First-principles data

- cubic Sc₂O₃, fluorine–vacancy complex (F_{O}–v_{Sc}): r2SCAN lowest energy found at a separation of 3.87 Å relative to the nearest-neighbor pair (charge state -2) 0.71 eV, lowest energy found at a separation of 4.0 Å relative to the nearest-neighbor pair (charge state -2) 0.57 eV, lowest energy found at a separation of 4.41 Å relative to the nearest-neighbor pair (charge state -2) 0.58 eV
- Li2SrGeSe2S2 in Fmm2: EV93 reciprocal of the direction-averaged inverse hole effective mass 0.849 m₀
- C₆H₂₆As₂Mn₃N₈S₆ in P-1, No. 2: r2SCAN+rVV10 average Bader charge of Mn 1.36 e, average Bader charge of C 0.33 e, average Bader charge of As 0.77 e, average Bader charge of N -0.99 e, average Bader charge of H 0.23 e, average Bader charge of S -0.94 e
- Cs₂MnF₂I₄ in I4/mmm, No. 139: GAM D(E) averaged from about 0.2 eV below to about 0.2 eV above EF 0.237 states/eV per atom, spin polarisation in the vicinity of the Fermi level 32.64 %, maximum spin magnetic moment on a single atom 3.448 μ_B
- BaLaNiNbO₆ in P1, No. 1: HSE06 calculated lowest direct bandgap 4.78 eV
- ordered In₀.₅Al₀.₅As₀.₅Sb₀.₅ in Pmn2₁, No. 31, (1 1 0)-oriented surface, 11.2 Å thick layer: HSE06 calculated VBM–CBM gap 1.63 eV
- theta-TaN in P-6m2, No. 187: r2SCAN rms electron velocity at the Fermi level 3.70 10⁵ m/s, ωp (E ∥ a) 1.02 eV, intraband plasma frequency for b-axis polarisation 1.02 eV, ωp (E ∥ c) 0.79 eV
- CaZnSnAs₂ in Cmc2₁, No. 36, 119Sn Mössbauer resonance: r2SCAN isomer shift (IS) at the Sn site relative to CaSnO₃ or SnO₂ 2.75 mm/s, quadrupole splitting (QS) at the Sn site 1.26 mm/s, principal component of the electric field gradient at the tin site -15.1 ×10²¹ V/m², η of the EFG at Sn 0.06